Calculated properties

PuScSe2 (space group R-3m, #166) / r2SCAN / interband ε2 (3 eV) 1.8 / interband ε2 (5 eV) 8.0